Calculated properties

TiV2Ru5Ge2 (titanium vanadium ruthenium germanide) (space group I4/mmm, #139) | r2SCAN | unit cell volume (Z = 4) 541.6 Å³
NaFe4S4 (sodium iron sulfide) (space group P1, #1) | r2SCAN+rVV10 | unit cell volume (Z = 1) 176.0 Å³
BaSr2Ti3O9 (barium strontium titanium oxide) (space group P4/mmm, #123) | PBEsol | unit cell volume (15 atoms) 180.9 Å³
Mg-La-Y compound MgLaY (space group I4mm, #107) | r2SCAN+SOC | unit cell volume 753.8 Å³ | number of formula units Z 8